- Sc5Co2Pt (I4/mcm): r²SCAN states at Fermi level with spin-orbit coupling 0.79 per eV per atom, cohesive energy with spin-orbit coupling 4.80 eV/atom
- AlHfRh<sub>4</sub>Zn<sub>2</sub> (P4/mmm): r²SCAN states at Fermi level with spin-orbit coupling 0.22 per eV per atom, cohesive energy with spin-orbit coupling 5.09 eV/atom